Calculated properties

[HSE] hexagonal SnTe (tin(II) telluride) [#194]: density of states within about 0.2 eV of the Fermi level = 0.126 states/eV per atom